Calculated properties

Q: What does HSE06+SOC give for holes in PbSb2Te4 (space group R-3m)?
A: The Seebeck coefficient at 600 K and a carrier concentration of 1e+18 cm⁻³ is 85 μV/K, the Seebeck coefficient at 600 K and a carrier concentration of 1e+19 cm⁻³ is 271 μV/K, the Seebeck coefficient at 600 K and a carrier concentration of 1e+20 cm⁻³ is 171 μV/K and the Seebeck coefficient at 600 K and a carrier concentration of 1e+21 cm⁻³ is 60 μV/K.